Calculated properties

With GGA-PBEsol, we obtain for CsCO3 (space group R-3c) a shear modulus (Hill average) of 3.41 GPa, a Young's modulus (Hill average) of 9.41 GPa, an elastic constant C11 of 22.43 GPa, an elastic constant C12 of 10.77 GPa, an elastic constant C13 of 11.53 GPa and an elastic constant C33 of 12.90 GPa. With PET-OMat-S (machine-learned potential), we obtain for AgMnZnAsTe4 (space group I-4) a shear modulus (Hill average) of 6.67 GPa, a Young's modulus (Hill average) of 18.92 GPa, an elastic constant C11 of 50.62 GPa, an elastic constant C12 of 33.14 GPa, an elastic constant C13 of 32.60 GPa and an elastic constant C33 of 48.75 GPa. With GGA-PBEsol, we obtain for CaGa2S4 (space group I4/m) a shear modulus (Hill average) of 14.64 GPa, a Young's modulus (Hill average) of 36.28 GPa, an elastic constant C11 of 47.83 GPa, an elastic constant C12 of 6.03 GPa and an elastic constant C13 of 3.76 GPa. Calculations on Zr8Co2NiPd (space group P422) with EAM (force field) yield a shear modulus (Hill average) of 28.97 GPa, a Young's modulus (Hill average) of 80.77 GPa, a highest zone-centre vibration of the computed cell of 259.1 cm⁻¹, an energy of mixing from Zr4CoNi and Zr4CoPd in the I422 structure of -2.916 meV/atom, a Poisson's ratio (Hill average) of 0.394 and a longitudinal speed of sound in a polycrystal of 4.728 km/s. Calculations on Pt5GaAs (space group P4/mmm) with PET-OMat-S (machine-learned potential) yield a shear modulus (Hill average) of 61.56 GPa, a Young's modulus (Hill average) of 166.8 GPa, an elastic constant C11 of 257.6 GPa, an elastic constant C12 of 172.2 GPa, an elastic constant C13 of 152.2 GPa and an elastic constant C33 of 250.4 GPa. Calculations on Sr4AsBr5 (space group C2/m) with PET-MAD-S 1.6 (machine-learned potential) yield a shear modulus (Hill average) of 11.62 GPa, a Young's modulus (Hill average) of 28.89 GPa, a Poisson's ratio (Hill average) of 0.243, a longitudinal speed of sound in a polycrystal of 3.018 km/s, a transverse speed of sound in a polycrystal of 1.758 km/s and an elastic Debye temperature of 175.1 K. With GGA-PBEsol, we obtain for Fe5Co3PdNi (space group P4mm) a shear modulus (Hill average) of 81.27 GPa, a Young's modulus (Hill average) of 215.9 GPa, an elastic constant C11 of 301.9 GPa, an elastic constant C12 of 124.2 GPa, an elastic constant C13 of 193.9 GPa and an elastic constant C33 of 264.1 GPa. Calculations on Ga3BP2Sb2 (space group Cm) with SevenNet-l3i5 (machine-learned potential) yield a shear modulus (Hill average) of 28.12 GPa, a Young's modulus (Hill average) of 73.68 GPa, an elastic constant C11 of 106.8 GPa, an elastic constant C12 of 44.95 GPa, an elastic constant C13 of 39.71 GPa and an elastic constant C33 of 119.4 GPa.